## In4Se (I4/m)
r2SCAN+rVV10 results
energy above the convex hull: 115 meV per atom
cohesive energy (E_coh): 2.80 eV per atom
density of states at the Fermi level: 0.38 per eV per atom
bare linear specific-heat coefficient γb: 4.45 mJ/(mol K²)
density ρ: 7.03 g/cm3

## Hf2NiGe (P21/m)
r2SCAN+DMFT at 600 K with a fixed double counting results
relative DMFT spectral weight of the magnetic ions at the poorer gap edge (taken as 0 for no gap or a gap set by a wide band): 0.00 %
electronic heat capacity coefficient by DMFT: 6.0 mJ/(mol K²)

## V2MoAl (P4/mmm)
r2SCAN results
energy above the convex hull: 54 meV per atom
cohesive energy (E_coh): 4.86 eV per atom
density of states at the Fermi level: 0.70 per eV per atom
bare linear specific-heat coefficient γb: 6.56 mJ/(mol K²)
density ρ: 6.49 g/cm3

## Cr2Fe (Cmcm)
PBEsol+DMFT results
Sommerfeld coefficient γ: 24.567 mJ/(mol K²)

## YAu2Ga2 (I4/mmm)
r2SCAN results
energy above the convex hull: 28 meV per atom
cohesive energy (E_coh): 3.97 eV per atom
density of states at the Fermi level: 0.44 per eV per atom
bare linear specific-heat coefficient γb: 5.15 mJ/(mol K²)
density ρ: 10.49 g/cm3
formation energy with SOC: -0.669 eV per atom

## amorphous Si55B23Al22 oxynitride with 50% N
r2SCAN+rVV10 results
remark: a learned potential made the glass
vibrational entropy S_vib at 300 K: 1.37 k_B per atom
zero-point energy per atom: 111 meV per atom

## Rh5Si3 (Pbam)
r2SCAN results
energy above the convex hull: 42 meV per atom
cohesive energy (E_coh): 5.93 eV per atom
density of states at the Fermi level: 0.51 per eV per atom
bare linear specific-heat coefficient γb: 9.60 mJ/(mol K²)
density ρ: 9.41 g/cm3
observed: density = 9.47 g/cm³ (Rh5Ge3 type)

## La3Ni2RhSn3 (P-62m)
r2SCAN results
energy above the convex hull: 13 meV per atom
cohesive energy (E_coh): 4.77 eV per atom
density of states at the Fermi level: 0.37 per eV per atom
bare linear specific-heat coefficient γb: 7.92 mJ/(mol K²)
density ρ: 8.14 g/cm3
formation energy with SOC: -0.738 eV per atom

## CeNi2P2 (I4/mmm)
r2SCAN results
energy above the convex hull: 35 meV per atom
cohesive energy (E_coh): 5.08 eV per atom
density of states at the Fermi level: 0.46 per eV per atom
bare linear specific-heat coefficient γb: 5.45 mJ/(mol K²)
density ρ: 7.18 g/cm3

## Ti2Co4ZnAl (P4/mmm)
PBEsol+DMFT results
Sommerfeld coefficient γ: 13.032 mJ/(mol K²)

## Tl2MgRh3F12 (R-3m)
r2SCAN results
energy above the convex hull: 51 meV per atom
cohesive energy (E_coh): 3.94 eV per atom
density of states at the Fermi level: 0.25 per eV per atom
bare linear specific-heat coefficient γb: 10.6 mJ/(mol K²)
density ρ: 5.65 g/cm3
formation energy with SOC: -2.102 eV per atom

## Sc4Mg5Ni2 (P2/m)
r2SCAN results
energy above the convex hull: 17 meV per atom
cohesive energy (E_coh): 3.27 eV per atom
density of states at the Fermi level: 0.68 per eV per atom
bare linear specific-heat coefficient γb: 17.7 mJ/(mol K²)
density ρ: 2.98 g/cm3

## Co2Zn2Ga (P4/mbm)
PBEsol+DMFT results
Sommerfeld coefficient γ: 6.815 mJ/(mol K²)

## TiPt2Al4 (R-3m), biaxially strained by +0.75% in the (11-20) plane
PBEsol+DMFT results
Sommerfeld coefficient γ: 21.973 mJ/(mol K²)

## rubidium hexafluorohafnate (Rb2HfF6) (P-3m1)
r2SCAN results
phonon entropy at 50 K: 50.4 J/(mol K)
phonon entropy at 100 K: 125.1 J/(mol K)
phonon entropy at 200 K: 234.0 J/(mol K)
phonon entropy at 298 K: 309.6 J/(mol K)
phonon entropy at 600 K: 456.3 J/(mol K)
phonon entropy at 1000 K: 567.9 J/(mol K)

## Ca3OsN3 (Cmcm)
r2SCAN results
energy above the convex hull: 0.0 meV per atom
cohesive energy (E_coh): 4.98 eV per atom
density of states at the Fermi level: 0.24 per eV per atom
bare linear specific-heat coefficient γb: 3.99 mJ/(mol K²)
density ρ: 5.35 g/cm3
formation energy with SOC: -0.877 eV per atom

## ErReB4 (Pbam)
r2SCAN results
remark: 4f levels left out
energy above the convex hull: 0.0 meV per atom
density of states at the Fermi level: 0.25 per eV per atom
bare linear specific-heat coefficient γb: 3.60 mJ/(mol K²)
density ρ: 10.79 g/cm3
formation energy with SOC: -0.658 eV per atom

## α-zirconium oxide phosphate (Zr2O(PO4)2)
r2SCAN results
phonon entropy at 50 K: 12 J/(mol K)
phonon entropy at 100 K: 49 J/(mol K)
phonon entropy at 200 K: 135 J/(mol K)
phonon entropy at 298 K: 211 J/(mol K)
phonon entropy at 600 K: 386 J/(mol K)
phonon entropy at 1000 K: 537 J/(mol K)

## NbIrCu4 (F-43m)
PBEsol+DMFT results
Sommerfeld coefficient γ: 2.400 mJ/(mol K²)

## Ru5Rh (Amm2)
r2SCAN results
energy above the convex hull: 0.0 meV per atom
cohesive energy (E_coh): 6.16 eV per atom
density of states at the Fermi level: 0.76 per eV per atom
bare linear specific-heat coefficient γb: 10.68 mJ/(mol K²)
density ρ: 12.45 g/cm3

## Rb3AgHg2F9 (P-3m1)
r2SCAN results
energy above the convex hull: 21 meV per atom
cohesive energy (E_coh): 3.05 eV per atom
density of states at the Fermi level: 0.13 per eV per atom
bare linear specific-heat coefficient γb: 4.7 mJ/(mol K²)
density ρ: 5.77 g/cm3
formation energy with SOC: -2.112 eV per atom

## FeP3O11 (C2/c)
r2SCAN+U results
CV at 50 K: 34 J/(mol K)
CV at 100 K: 88 J/(mol K)
CV at 200 K: 176 J/(mol K)
CV at 298 K: 234 J/(mol K)
CV at 600 K: 318 J/(mol K)
CV at 1000 K: 351 J/(mol K)

## RaSnWO6 (Pnma)
PET-MAD, harmonic, at constant volume, on a structure that the potential relaxed and DFT didn't results
lattice specific heat Cv at 298 K (harmonic phonons, ML potential): 174.6 J/(mol K)

## Ca2Ag6Al3 (R-3c)
r2SCAN results
energy above the convex hull: 0.0 meV per atom
cohesive energy (E_coh): 3.19 eV per atom
density of states at the Fermi level: 0.40 per eV per atom
bare linear specific-heat coefficient γb: 10.3 mJ/(mol K²)
density ρ: 6.06 g/cm3

## molybdenum oxydibromide (MoOBr2) (C2/m), biaxially strained by +1.2% in the (100) plane
PBEsol+DMFT results
Sommerfeld coefficient γ: 5.756 mJ/(mol K²)

## BiMnO4 (I41md)
r2SCAN+U results
energy above the convex hull: 135 meV per atom
density of states at the Fermi level: 0.11 per eV per atom
bare linear specific-heat coefficient γb: 1.62 mJ/(mol K²)
density ρ: 7.42 g/cm3
formation energy with SOC: -1.332 eV per atom

## YAl7N8 (Cm)
r2SCAN results
CV at 50 K: 13 J/(mol K)
CV at 100 K: 59 J/(mol K)
CV at 200 K: 171 J/(mol K)
CV at 298 K: 254 J/(mol K)
CV at 600 K: 352 J/(mol K)
CV at 1000 K: 381 J/(mol K)

## BaCu6P4 (I4/mmm)
r2SCAN results
energy above the convex hull: 42 meV per atom
cohesive energy (E_coh): 3.90 eV per atom
density of states at the Fermi level: 0.43 per eV per atom
bare linear specific-heat coefficient γb: 11.2 mJ/(mol K²)
density ρ: 6.00 g/cm3

## amorphous Al56B22Y22 oxide
r2SCAN+rVV10 results
remark: a learned potential made the glass
vibrational entropy S_vib at 300 K: 1.77 k_B per atom
zero-point energy per atom: 92.9 meV per atom

## Ti6PtIn (Pm-3), at 1.5 GPa
PBEsol+DMFT results
Sommerfeld coefficient γ: 28.840 mJ/(mol K²)

## Y6Rh5In (Immm)
r2SCAN results
energy above the convex hull: 65 meV per atom
cohesive energy (E_coh): 5.31 eV per atom
density of states at the Fermi level: 0.55 per eV per atom
bare linear specific-heat coefficient γb: 15.5 mJ/(mol K²)
density ρ: 7.67 g/cm3

## BaAgSb (P-6m2)
r2SCAN results
absolute entropy at 298.15 K: 143.94 J/(mol K)